Calculated properties

At the r2SCAN level, rhombohedral K₂Bi₂Ta₂WO₁₂ (space group R3̄) shows a total spin moment of 0.00 μB per formula unit.

At the r2SCAN level, trigonal Sc₂IrO₆ (space group P321) shows a total spin moment of 0.00 μB per formula unit.

At the PBE level, hexagonal NiCoCu₂In₂ (space group P6̄m2) (remark: another spin order may be lower) shows a total spin moment of 0.70 μB per formula unit.

According to HSE06, bixbyite diindium trioxide (space group Ia3̄) has a total spin moment of 0.00 μB per formula unit.